Computed values

Q: What does r²SCAN give for Pd₃YB (space group P4mm, tetragonal)?
A: The interband ε2 (0.5 eV) is 15, the interband ε2 (0.75 eV) is 35, the interband ε2 (1 eV) is 32, the interband ε2 (1.25 eV) is 36, the interband ε2 (1.5 eV) is 33 and the interband ε2 (2 eV) is 21.

Task: estimate the r²SCAN result for ZrNi5B2 (space group Immm).
Answer: interband ε2 (3 eV) 11 and interband ε2 (5 eV) 7.2

Q: What does r²SCAN give for SnIn₂ZnBa (space group I4mm, tetragonal)?
A: The interband ε2 (0.5 eV) is 69, the interband ε2 (0.75 eV) is 28, the interband ε2 (1 eV) is 24, the interband ε2 (1.25 eV) is 27, the interband ε2 (1.5 eV) is 27 and the interband ε2 (2 eV) is 28.

Q: What does r²SCAN give for Rh₃Sc₅ (space group P6₃/mcm, hexagonal)?
A: The interband ε2 (0.5 eV) is 64, the interband ε2 (0.75 eV) is 59, the interband ε2 (1 eV) is 46, the interband ε2 (1.25 eV) is 33, the interband ε2 (1.5 eV) is 26 and the interband ε2 (2 eV) is 17.

Task: estimate the r²SCAN result for Ir₂LaB₂N (space group I4/mmm, tetragonal).
Answer: interband ε2 (0.5 eV) 18, interband ε2 (0.75 eV) 14, interband ε2 (1 eV) 10, interband ε2 (1.25 eV) 11, interband ε2 (1.5 eV) 11 and interband ε2 (2 eV) 13

Task: estimate the r²SCAN result for YPdSn (space group P-62m).
Answer: interband ε2 (0.5 eV) 37, interband ε2 (0.75 eV) 26, interband ε2 (1 eV) 20, interband ε2 (1.25 eV) 14, interband ε2 (1.5 eV) 13 and interband ε2 (2 eV) 13

Q: What does r²SCAN give for Sn₃Ir₂ (space group C2/c, monoclinic)?
A: The interband ε2 (3 eV) is 16 and the interband ε2 (5 eV) is 12.

Task: estimate the r²SCAN+rVV10 result for La₈As₄P₃S (space group R-3m, rhombohedral).
Answer: interband ε2 (0.5 eV) 0.43, interband ε2 (0.75 eV) 0.12, interband ε2 (1 eV) 0.20, interband ε2 (1.25 eV) 2.6, interband ε2 (1.5 eV) 6.1 and interband ε2 (2 eV) 7.7